Formula; Space group; Theory; Result
La2MgO6Zr; C2/m; r2SCAN; "ρ 6.14 g/cm³; crystal binding energy relative to isolated atoms 6.82 eV per atom"
CuSe3SrY; Cmcm; r2SCAN; "ρ 5.39 g/cm³; energy relative to competing phases -38 meV atom⁻¹; crystal binding energy relative to isolated atoms 4.70 eV per atom"
AsP2SbSe6; P1; vdW-DF-cx; "ρ 4.88 g/cm³; energy relative to competing phases 33 meV atom⁻¹"
Zr2CO2; R-3m; r2SCAN+rVV10; "ρ 5.53 g/cm³; energy relative to competing phases 232 meV atom⁻¹; crystal binding energy relative to isolated atoms 7.54 eV per atom"
Co2NiSi; F-43m; r2SCAN; "ρ 7.89 g/cm³; energy relative to competing phases 95 meV atom⁻¹; crystal binding energy relative to isolated atoms 4.92 eV per atom; density of states at the Fermi level 0.43 per eV per atom"
Tl4Ca3O9; C2/m; r2SCAN; "ρ 8.05 g/cm³; energy relative to competing phases 8 meV atom⁻¹; crystal binding energy relative to isolated atoms 4.20 eV per atom"
FeI12La6Na; R-3; r2SCAN+rVV10; "ρ 4.95 g/cm³; energy relative to competing phases 32 meV atom⁻¹; crystal binding energy relative to isolated atoms 3.93 eV per atom"
Ca3Si2Sr; I-42d; r2SCAN; "ρ 2.27 g/cm³; energy relative to competing phases 36 meV atom⁻¹; crystal binding energy relative to isolated atoms 3.41 eV per atom"